Computed values

compound; symmetry; case; functional; remark; result; measured
triclinic C10H24Cu2N4O8; P-1; under 2 GPa; rVV10; "not the ground state; doubtful"; lowest optical phonon at the zone centre (negative if imaginary) 70.76 cm⁻¹; -
orthorhombic LiGaSSe; I212121; (010) plane strained biaxially by -2%; hybrid DFT (HSE06); -; lowest optical phonon at the zone centre (negative if imaginary) 91.41 cm⁻¹; -
tetragonal MoNb2CN2; I4/mmm; -; MACE-MPA-0 (machine-learned potential); -; lowest optical phonon at the zone centre (negative if imaginary) 101.1 cm⁻¹; -
hexagonal ordered Mo0.75W0.25N; P-6m2; uniaxial strain ε = -1.6% along [11-20]; DFT (r2SCAN); -; lowest optical phonon at the zone centre (negative if imaginary) 112.0 cm⁻¹; -
rhombohedral La2NiTe; R-3m; same cell size and shape as La2PtTe; DFT (r2SCAN); -; lowest optical phonon at the zone centre (negative if imaginary) 54.94 cm⁻¹; -
9R-barium metasilicate; -; uniaxial strain ε = -3% along [1-100]; r2SCAN+D4; -; "lowest optical phonon at the zone centre (negative if imaginary) 114.3 cm⁻¹; mean electronic relative permittivity 3.680; long-wavelength refractive index (mean over directions) 1.918"; unstrained BaSiO3 (P212121): refractive index 1.67
cubic Ag3VTe4; P-43m; -; HISS; -; lowest optical phonon at the zone centre (negative if imaginary) 34.30 cm⁻¹; -
tetragonal HfMoSn; I4/mmm; same cell size and shape as HfNbSn; DFT (r2SCAN); -; lowest optical phonon at the zone centre (negative if imaginary) 59.91 cm⁻¹; -